Computed values

Q: What does r²SCAN give for Mg<sub>2</sub>TaPt<sub>9</sub> in P4/mmm, #123?
A: The electrons per atom (filled shells, Ta 5d) is 3.8, the band centre from the Fermi level (filled shells, Ta 5d) is -4.04 eV, the electrons per atom (filled shells, Pt 5d) is 9.0 and the band centre from the Fermi level (filled shells, Pt 5d) is -3.51 eV.

Task: estimate the r²SCAN result for Pt2SeS in P-4m2.
Answer: mean electron mass 0.81 m_e